GeSi₇C₈ (space group P3m1, #156) by DFT (LDA) => volume of the conventional unit cell 166.3 Å³, number of formula units Z 1
NbGe₅ (space group P1̄, #2) by DFT (r2SCAN) => cell volume V (72 atoms) 1408 Å³